formula; space group; theory; remark; result
PtMn; Pm-3m, cubic; SevenNet-l3i5 (machine-learned potential); not the ground state; volume of the unit cell (2 atoms) 30.59 Å³
cubic FeS2; -; BLYP; -; "volume of the unit cell (Z = 4) 169.9 Å³; volume per atom 14.16 Å³"
Co3Mo; Pmmn, orthorhombic; GGA-PBEsol; -; volume of the unit cell (Z = 2) 89.16 Å³
MoWTiC2; R3m, rhombohedral; GGA-PBE; -; volume of the unit cell (hexagonal axes, Z = 3) 176.2 Å³
Sn5BeRh6B; P-62m, hexagonal; r²SCAN; -; "volume of the unit cell 211.4 Å³; number of formula units Z 1"
V2NbMoC3; R3m, rhombohedral; GGA-PBEsol; -; "volume of the unit cell (hexagonal axes) 222.0 Å³; number of atoms in the cell 21"
In4CdSb4S; R3m, rhombohedral; r2SCAN+rVV10; -; volume of the unit cell (hexagonal axes, 30 atoms) 985.8 Å³
V2WTaGeSi; Pm, monoclinic; PET-OMat-S (machine-learned potential); -; volume of the unit cell (12 atoms) 175.8 Å³
Tl4Hg2SeO; P2/m, monoclinic; GGA-PBEsol; -; "volume of the unit cell 217.5 Å³; number of formula units Z 1"
antifluorite K2Te; -; HSE06; -; "volume of the unit cell 547.9 Å³; number of formula units Z 4"
CePdZn; P-62m; r²SCAN; -; "volume of the unit cell 188.7 Å³; number of formula units Z 3"
ordered SnS1.5Se0.5; P3m1, trigonal; PBE+D3(BJ); -; "volume of the unit cell (6 atoms) 139.0 Å³; volume per atom 23.16 Å³"